r2SCAN run on cubic PtNi7 (Fm-3m, cubic) finished: PDOS(EF) of nickel 3d orbitals per eV per atom of Ni = 1.11, PDOS(EF) of platinum 5d orbitals per eV per atom of Pt = 0.44
r²SCAN with HSE06 band edges run on orthorhombic WLu2O6 (P2_12_12_1, orthorhombic), vacant O site (Va(O)), Wyckoff 4a (0.09, 0.84, 0.03), at the chemical potential limit that most favors the defect finished: formation energy at the VBM for charge state +2 = -4.99 eV, formation energy at the VBM for charge state +1 = -1.11 eV, formation energy at the VBM for charge state 0 = 2.81 eV, formation energy at the VBM for charge state -1 = 7.25 eV